Calculated properties

| Formula | Symmetry | Method | Remark | Result |
|---|---|---|---|---|
| GePS | P2221 | HSE06+D3 | - | a-axis lattice thermal conductivity at 300 K (BTE, HSE06) 10.90 W/mK; HSE06 phonon thermal conductivity in the b direction at 300 K from Boltzmann transport theory 1.99 W/mK; κL,c (300 K, BTE, HSE06) 11.50 W/mK; 4ph share of the total scattering rate of heat-carrying phonons at 300 K (HSE06 phonon BTE) 9.5 %; highest principal lattice thermal conductivity at 300 K from the Peierls–Boltzmann equation with the HSE06 hybrid functional 11.50 W/mK; Λ50 at 300 K (phonon BTE, HSE06) 72.7 nm |
| rhombohedral Sn2Te3 | R-3m, rhombohedral | HSE06+D3 | without scattering by electrons; metallic, and in good metals electrons carry most of the heat; the lattice part leaves out scattering by electrons, so may be too high | a-axis lattice thermal conductivity at 300 K (BTE, HSE06) 2.65 W/mK; HSE06 phonon thermal conductivity in the b direction at 300 K from Boltzmann transport theory 2.65 W/mK; κL,c (300 K, BTE, HSE06) 1.82 W/mK; highest principal lattice thermal conductivity at 300 K from the Peierls–Boltzmann equation with the HSE06 hybrid functional 2.65 W/mK; average lattice thermal conductivity without isotope scattering at 300 K from the Boltzmann transport equation using HSE06 2.41 W/mK |